Calculated properties

Task: estimate the rVV10 result for MoTe2 (P63mc).
Answer: energy relative to the trigonal prismatic (2H) structure 7.43 meV/atom